r2SCAN gives MoReTc2 [P42/mmc] a total spin moment of 0.00 μB/formula unit.

r2SCAN+rVV10 predicts that PdHgP2O7 [C2/c] has a total spin moment of 0.00 μB/formula unit.

r2SCAN gives Ca2O [R-3m] a total spin moment of 0.00 μB/formula unit.

r2SCAN+rVV10 gives ScAgSe2 [R-3m] a total spin moment of 0.00 μB/formula unit.

r2SCAN gives MgLa7 [Fm-3m] a total spin moment of 0.00 μB/formula unit.

HSE06 predicts that eringaite (calcium scandium silicate) has a total spin moment of 0.00 μB/formula unit.

AM05 predicts that Al3CoNi2 [P3m1] (remark: another spin order may be lower) has a total spin moment of 1.4 μB/formula unit.

r2SCAN gives SnHPO3 (stannous phosphite) [Cc] a total spin moment of 0.00 μB/formula unit.

r2SCAN predicts that Ag3Ca3Sb2P [P-62m] has a total spin moment of 0.00 μB/formula unit.

r2SCAN+rVV10 predicts that Bi12Pd4Sr [Im-3] has a total spin moment of 0.00 μB/formula unit.

revPBE predicts that Ni6PtMn [P4/mmm] (remark: another spin order may be lower) has a total spin moment of 7.81 μB/formula unit.

r2SCAN+rVV10 predicts that HoNaS2 [R-3m] (remark: 4f moments left out) has a total spin moment of 0.00 μB/formula unit.